Calculated properties

Formula	Symmetry	System	Method	Remark	Result
MnRh2Al4	P4/mmm	-	r2SCAN+rVV10	-	magnetization M 0.00 μ_B/atom
ordered Ca0.8Ba0.2Te	I4/mmm	-	PET-OMAD-S (machine-learned potential)	-	B_0 37 GPa
Zn2Zr3O8	P63mc	-	r2SCANh	-	magnetization M 0.00 μ_B/atom
chalcopyrite AgGaS2	I-42d	Co on Ga's site	r2SCAN with HSE06 band edges	-	E_ZPL (electron capture, initial charge 0) 1.35 eV; relaxation energy for electron capture in charge state 0 0.16 eV; photoluminescence peak energy for radiative recombination of a conduction-band electron with the defect in charge state 0 1.19 eV; 300 K emission peak width (FWHM) for capture of a CBM electron by the 0 charge state 0.22 eV
CaPbO3 (calcium metaplumbate)	Pnma	-	the study of doping limits (r2SCAN, against HSE06's band edges)	-	n-type doping limit below the CBM -0.65 eV
Y3RhPt	P21/c	-	r2SCAN	-	g(E_F) 0.70 per eV per atom
Mg3In2	R-3m	-	r2SCAN	-	400–700 nm absorption cross section per volume of a sphere in water in the small-particle limit 6.1 μm²/μm³; 700–1350 nm absorption cross section per volume of a sphere in water in the small-particle limit 1.6 μm²/μm³
CdPbO3	R-3	-	HISS+SOC	-	volume 13.6 A^3/atom
KLaCdBr6	P-31c	-	r2SCAN+rVV10	-	average QTAIM charge of K 0.86 e; average QTAIM charge of La 2.03 e; average QTAIM charge of Cd 1.11 e; average QTAIM charge of Br -0.67 e
TaAl3/H-terminated diamond(001) contact	-	-	r2SCAN with HSE06 band edges	this method failed its lab check	Schottky barrier height for electrons 4.91 eV; Schottky barrier height for holes 0.38 eV
Nb4MnRh5	P4/mmm	-	r2SCAN	-	volume 15.3 A^3/atom
Zr4CuSnC2	P-6m2	-	r2SCAN	-	color coordinate L* 75; CIELAB red-green coordinate a* -3; b* coordinate in CIELAB colour space 4; chroma C* 5
β-TaON	P21/c	-	r2SCAN	-	⟨V_Bader⟩(Ta) 9.2 Å3; ⟨V_Bader⟩(O) 11.5 Å3; ⟨V_Bader⟩(N) 11.3 Å3
RhPt3Cu2	P4/mmm	-	r2SCAN	-	interband part of Im ε(ω) at a photon energy of 0.5 eV 113; interband part of Im ε(ω) at a photon energy of 0.75 eV 81; interband part of Im ε(ω) at a photon energy of 1 eV 58; interband part of Im ε(ω) at a photon energy of 1.25 eV 44; interband part of Im ε(ω) at a photon energy of 1.5 eV 30; interband part of Im ε(ω) at a photon energy of 2 eV 21
Ruddlesden-Popper NaYTiO4(100) surface	Pbcm	top layer Na, then O, from the bulk band edges	r2SCAN	-	surface ionization potential (IP) 5.05 eV
rhombohedral GaMo4Se8	-	-	r2SCAN	-	calculated change in the smallest direct energy gap per unit volumetric strain 0.87 eV; volume dependence of the magnetic moment, ∂ln m/∂ln V 0.57; bulk modulus of elasticity 83.5 GPa